Computed values

SrAg2CuF6 (space group P21/c) by r2SCAN → electron effective mass m_n* (density of states) 11 m₀, conduction band effective density of states N_c at room temperature 8.7e+20 cm^-3, spacing of the two lowest conduction bands in the spin channel of the CBM 0.00 eV, exchange splitting between the conduction band minima of the two spin channels 0.69 eV, hole mass 16 m₀, effective hole mass for density of states calculations 9.6 m₀
Ag₂VO₂(AsO₄) (space group #2) by r2SCAN → electron effective mass m_n* (density of states) 6.9 m₀, conduction band effective density of states N_c at room temperature 4.5e+20 cm^-3, splitting between the lowest and second-lowest conduction bands 0.18 eV, hole mass 5.2 m₀, effective hole mass for density of states calculations 8.2 m₀, valence-band effective DOS at room temperature 5.9e+20 cm^-3
Rb-Na-Bi compound Rb₂NaBi (space group #194) by r²SCAN+rVV10 → electron effective mass m_n* (density of states) 0.11 m₀, conduction band effective density of states N_c at room temperature 8.6e+17 cm^-3, splitting between the lowest and second-lowest conduction bands 1.66 eV, hole mass 2.0 m₀, effective hole mass for density of states calculations 3.2 m₀, valence-band effective DOS at room temperature 1.4e+20 cm^-3
sodium copper nickel fluoride NaCuNiF₆ (space group #163) by r²SCAN+U → electron effective mass m_n* (density of states) 39 m₀, conduction band effective density of states N_c at room temperature 6e+21 cm^-3, spacing of the two lowest conduction bands in the spin channel of the CBM 0.00 eV, effective hole mass for density of states calculations 39 m₀, valence-band effective DOS at room temperature 6.1e+21 cm^-3, energy separation to the next valence band of the same spin 0.00 eV
cesium barium magnesium bromide Cs₃BaMg₂Br₉ (space group #164) by r²SCAN+rVV10 → electron effective mass m_n* (density of states) 0.35 m₀, conduction band effective density of states N_c at room temperature 5.2e+18 cm^-3, splitting between the lowest and second-lowest conduction bands 0.86 eV, hole mass 2.2 m₀, effective hole mass for density of states calculations 7.5 m₀, valence-band effective DOS at room temperature 5.2e+20 cm^-3
K₃NbTe₂S₂ (space group #42) by r²SCAN+rVV10 → electron effective mass m_n* (density of states) 1.3 m₀, conduction band effective density of states N_c at room temperature 3.8e+19 cm^-3, splitting between the lowest and second-lowest conduction bands 0.15 eV, hole mass 0.88 m₀, effective hole mass for density of states calculations 1.2 m₀, valence-band effective DOS at room temperature 3.5e+19 cm^-3
magnesium zinc iron oxide Mg₃₀ZnFeO₃₂ (space group #123) by r²SCAN+U → electron effective mass m_n* (density of states) 2.8 m₀, conduction band effective density of states N_c at room temperature 1.2e+20 cm^-3, spacing of the two lowest conduction bands in the spin channel of the CBM 0.00 eV, exchange splitting between the conduction band minima of the two spin channels 0.05 eV, effective hole mass for density of states calculations 13 m₀, valence-band effective DOS at room temperature 1.2e+21 cm^-3
elpasolite Cs2NaLaBr6 (space group Fm-3m) by r²SCAN+rVV10 → electron effective mass m_n* (density of states) 28 m₀, conduction band effective density of states N_c at room temperature 3.8e+21 cm^-3, splitting between the lowest and second-lowest conduction bands 0.07 eV, hole mass 1.9 m₀, effective hole mass for density of states calculations 7.5 m₀, valence-band effective DOS at room temperature 5.1e+20 cm^-3